Calculated properties

Calculations on InMoNb2 [No. 123] with r²SCAN yield an E_above_hull of 72 meV per atom, a cohesive energy per atom of 5.27 eV per atom, an electronic density of states at the Fermi level N(E_F) of 0.68 per eV per atom, an unenhanced Sommerfeld coefficient γ of 6.40 mJ/(mol K²) and a ρ of 9.05 g cm⁻³.
With r²SCAN, we obtain for Co3Ge2 [No. 166] an E_above_hull of 59 meV per atom, a cohesive energy per atom of 4.41 eV per atom, an electronic density of states at the Fermi level N(E_F) of 0.38 per eV per atom, an unenhanced Sommerfeld coefficient γ of 4.50 mJ/(mol K²) and a ρ of 8.24 g cm⁻³.
With r2SCAN+rVV10, we obtain for RhCa2Si [No. 160] an E_above_hull of 75 meV per atom, a cohesive energy per atom of 4.39 eV per atom, an electronic density of states at the Fermi level N(E_F) of 0.70 per eV per atom, an unenhanced Sommerfeld coefficient γ of 6.60 mJ/(mol K²) and a ρ of 3.19 g cm⁻³.
With r²SCAN, we obtain for Y2Zn7Al [P-4m2] an E_above_hull of 5 meV per atom, a cohesive energy per atom of 2.60 eV per atom, an electronic density of states at the Fermi level N(E_F) of 0.43 per eV per atom, an unenhanced Sommerfeld coefficient γ of 10.0 mJ/(mol K²) and a ρ of 6.19 g cm⁻³.
Calculations on Sn2In3Ag4 [No. 12] with r²SCAN yield an E_above_hull of 112 meV per atom, a cohesive energy per atom of 2.73 eV per atom, an electronic density of states at the Fermi level N(E_F) of 0.35 per eV per atom, an unenhanced Sommerfeld coefficient γ of 7.47 mJ/(mol K²), a ρ of 8.09 g cm⁻³ and a formation energy with SOC of 0.067 eV per atom.
Calculations on Bi6AuAg [No. 148] with r2SCAN+rVV10 yield an E_above_hull of 126 meV per atom, a cohesive energy per atom of 2.68 eV per atom, an electronic density of states at the Fermi level N(E_F) of 0.51 per eV per atom, an unenhanced Sommerfeld coefficient γ of 9.68 mJ/(mol K²), a ρ of 11.33 g cm⁻³ and a formation energy with SOC of 0.117 eV per atom.
Calculations on Sn3In [No. 187] with r²SCAN yield an E_above_hull of 186 meV per atom, a cohesive energy per atom of 2.86 eV per atom, an electronic density of states at the Fermi level N(E_F) of 0.54 per eV per atom, an unenhanced Sommerfeld coefficient γ of 5.08 mJ/(mol K²), a ρ of 7.29 g cm⁻³ and a formation energy with SOC of 0.190 eV per atom.
Calculations on NiCo6La12 [No. 204] with r²SCAN yield an E_above_hull of 130 meV per atom, a cohesive energy per atom of 4.18 eV per atom, an electronic density of states at the Fermi level N(E_F) of 0.91 per eV per atom, an unenhanced Sommerfeld coefficient γ of 40.9 mJ/(mol K²) and a ρ of 6.80 g cm⁻³.